We ran DFT (r2SCAN) on CuRhSe4 (C2/m, No. 12) and found that its volume-normalized absorption cross section of a small nanosphere in water (400–700 nm) is 14 μm²/μm³ and its volume-normalized absorption cross section of a small nanosphere in water (700–1350 nm) is 3.6 μm²/μm³. We ran r2SCAN+rVV10 on CaZrCl6 (P-31c, No. 163) and found that its effective mass of conduction electrons within the a–b plane is 5.7 m0 and its electron m* (∥ c) is 21 m0. We ran r2SCAN with HSE06 band edges on Y incorporated on the Ba sublattice in cotunnite-type BaF2 (at the allowed chemical potentials that minimize its formation energy) and found that its defect formation energy at mid-gap is -2.17 eV. When the (11-20) surface plane of NiCuSb2 (P-3m1, No. 164) (slab thickness = 8.1 Å) is calculated with DFT (r2SCAN), the work function Φ is 4.60 eV. We ran r2SCAN + spin-orbit coupling on Cu2ZnSiTe3S (Cm) (remark: The undoped crystal's own electrons and holes change the coefficient by 10 μV/K or more up to 10¹⁸ per cm³ at 600 K and up to 10¹⁹ at 900 K, and the second set's often at heavier doping and lower temperature too. Those values, of which some even have their sign reversed, hang on the gap, and on giving electrons and holes the same relaxation time. r2SCAN usually makes a gap too narrow. HSE06 gives these bands a gap of 1.02 eV) and found that its intrinsic S at T = 300 K along the principal axis with the smallest σ is -586 uV/K, its intrinsic S at T = 600 K along the principal axis with the smallest σ is -340 uV/K and its intrinsic S at T = 900 K along the principal axis with the smallest σ is -224 uV/K. We ran GFN1-xTB (tight binding) on Ag4Cl3Br (I-42m, No. 121) and found that its lowest zone-center optical phonon frequency (negative if imaginary) is 41.72 cm-1. When Hf3ZrO (Pm-3m, No. 221) is calculated with DFT (r2SCAN), the elastic constant C11 is 211 GPa, the elastic constant C12 is 103 GPa and the elastic constant C44 is 99.4 GPa. We ran r2SCAN with HSE06 band edges on Ni incorporated on the Mg sublattice in MgGeN2 (I-42d, No. 122) (chemical potentials set by the host's decomposition products) and found that its formation energy (charge +2, Fermi level at VBM) is 1.36 eV, its formation energy (charge +1, Fermi level at VBM) is 1.40 eV, its formation energy (charge 0, Fermi level at VBM) is 2.69 eV, its formation energy (charge -1, Fermi level at VBM) is 6.07 eV and its formation energy (charge -2, Fermi level at VBM) is 11.02 eV. When Hf2PtS6 (C2/m, No. 12) (at 6 GPa) is calculated with optB88-vdW, the theoretical band gap is 0.66 eV. We ran hybrid DFT (HSE06) on ZrMnGe2 (P4/nmm, No. 129) and found that its density of electronic states g(E) within roughly 0.2 eV on either side of the Fermi level is 0.332 states/eV per atom, its spin polarization around the Fermi energy is 17.28 % and its largest on-site spin moment is 3.933 μ_B. When LaRhAuSi2 (I-4m2, No. 119) is calculated with DFT (r2SCAN), the elastic constant C11 is 194 GPa, the elastic constant C12 is 76.6 GPa, the elastic constant C13 is 108 GPa, the elastic constant C33 is 207 GPa, the elastic constant C44 is 74.1 GPa and the elastic constant C66 is 25.1 GPa. When MgV2O4 (I41/a, No. 88) is calculated with r2SCAN+U, the thermal pressure slope ∂P_th/∂T along a at 300 K is 2.5 MPa/K, the b-axis thermal pressure coefficient at 300 K is 2.5 MPa/K and the compressive thermal stress along c per unit temperature rise in a fixed cell at 300 K is 3.0 MPa/K.